Within r²SCAN, Cu2ScLuSi2 [P-3m1] (1 + 1 superlattice) is found to have a crystallographic density D_x of 6.697 g/cm³, a mean nearest-neighbour distance of 2.531 Å, a lattice parameter a of 4.055 Å, a lattice constant c of 7.021 Å, an average distance from Lu to its 12 nearest neighbors of 2.985 Å and an average distance from Sc to its 12 nearest neighbors of 2.869 Å. Within r²SCAN, GaZnPt2 [I4/mmm] is found to have a crystallographic density D_x of 15.14 g/cm³, an E_coh per atom of 4.53 eV per atom and a density of states at the Fermi energy of 0.21 per eV per atom.